Computed values

With evGW0 from r2SCAN, we obtain for rhombohedral Ag24S8BrF7 [R3, No. 146] a minimum vertical QP gap in eigenvalue-only self-consistent GW with fixed W (evGW0) of 1.96 eV.